First-principles data

With r2SCAN, we obtain for ZrTa2C2 (Immm) a cell volume per atom of 13.9 Å³/atom.

With r2SCAN, we obtain for Mg₂PtIn intermetallic (P6₃/mmc) a mean Bader basin volume V_Bader of Mg of 6.9 Å3, a mean Bader basin volume V_Bader of Pt of 39.9 Å3 and a mean Bader basin volume V_Bader of In of 24.7 Å3.

With HSE06, we obtain for Ga5As3Te3 (Pmm2) a magnetization M of 0.00 μB/atom.

Calculations on MgPtAu₆ intermetallic (I4/mmm) with r2SCAN yield an elastic constant C11 of 181 GPa, an elastic constant C12 of 138 GPa, an elastic constant C13 of 131 GPa, an elastic constant C33 of 170 GPa, an elastic constant C44 of 26.6 GPa and an elastic constant C66 of 47.2 GPa.

Calculations on Rb₂PbCeSe₄ (rubidium lead cerium selenide) (P2/m) with r²SCAN+rVV10 yield a mean Bader basin volume V_Bader of Rb of 29.0 Å3, a mean Bader basin volume V_Bader of Pb of 26.1 Å3, a mean Bader basin volume V_Bader of Ce of 20.1 Å3 and a mean Bader basin volume V_Bader of Se of 38.5 Å3.

Calculations on Fr₆RaCl₈ (francium radium chloride) (Fm-3m) with r²SCAN+rVV10 yield an average partial charge on francium by Bader partitioning of 0.87 e, an average partial charge on radium by Bader partitioning of 1.62 e and an average partial charge on chlorine by Bader partitioning of -0.86 e.

Calculations on BaNaIF₂ (P4mm) with r²SCAN+rVV10 shifted to the HSE06 gap yield a direct absorption edge (α = 1 μm⁻¹) of 5.56 eV, a calculated absorption edge offset above Eg of 0.03 eV, a direct absorption edge (α = 10 μm⁻¹) of 6.29 eV, a direct absorption coefficient at 589 nm of 0.00 per μm and an ideal solar conversion efficiency of a 0.5 micron thick PV cell without phonon-assisted absorption of 0.0 %.

Calculations on TiNb5C4 (C2/m) with r2SCAN yield an electron–phonon coupling constant λ of 0.35, a percentage of the electron-phonon coupling constant λ from the three lowest branches of 32 %, a superconducting transition temperature of 0.15 K, a superconducting critical temperature Tc (anisotropic calculation) of 0.18 K, a superconducting transition temperature from the McMillan formula of 0.18 K and an Allen–Dynes Tc of 0.18 K.